Within r²SCAN, TiAuS2 (P63/mmc, no. 194) is found to have a hole effective mass in the ab plane of 0.48 m₀.
Within r²SCAN, ScCuSrTeS2 (Cmcm, no. 63) is found to have a hole effective mass along a of 0.19 m₀ and a hole mass parallel to the c-axis of 0.80 m₀.
K3RbSb2O5 (Cm, no. 8) was studied in r²SCAN, where its hole eff. mass (15° from a) equals 3.2 m₀, its hole effective mass at 15° from the normal to the ab plane equals 5.5 m₀ and its mh* (∥ b) equals 12 m₀.
Within r²SCAN, FeNa4O4 (P-1, no. 2) is found to have a hole eff. mass (35° from bc-plane normal) of 1.5 m₀.
NdLaH2I4 (P-6m2, no. 187) was studied in r²SCAN+rVV10, where its hole effective mass in the ab plane equals 1.6 m₀ and its hole mass parallel to the c-axis equals 13 m₀.
Na3Li2AtO6 (C2/m) was studied in r²SCAN, where its hole effective mass along a equals 3.1 m₀ and its mh* (∥ b) equals 3.7 m₀.
Within r²SCAN, CuCe2TlS4 (Cmcm, no. 63) is found to have a mh* (∥ b) of 34 m₀.
Within r²SCAN, HfSc2S5 (Cmcm, no. 63) is found to have a hole mass parallel to the c-axis of 0.23 m₀, a mh* (∥ b) of 1.2 m₀ and a hole effective mass along a of 2.5 m₀.
Within r²SCAN+rVV10, InSr2O3Br (P4/nmm, no. 129) is found to have a hole effective mass in the ab plane of 0.58 m₀.
Within r²SCAN+rVV10, Cs2P3 (Fddd, no. 70) is found to have a hole mass parallel to the c-axis of 3.6 m₀, a mh* (∥ b) of 4.9 m₀ and a hole effective mass along a of 5.2 m₀.
Within r²SCAN, PuCa2Na3O6 (C2/m, no. 12) is found to have a mh* (∥ b) of 15 m₀ and a hole eff. mass (16° from bc-plane normal) of 21 m₀.
Hf2ON2 (P1, no. 1) was studied in r²SCAN, where its hole eff. mass (18° from [1−10]) equals 1.0 m₀, its hole effective mass at 18° from the normal to the ab plane equals 1.4 m₀ and its hole eff. mass (2° from [110]) equals 7.6 m₀.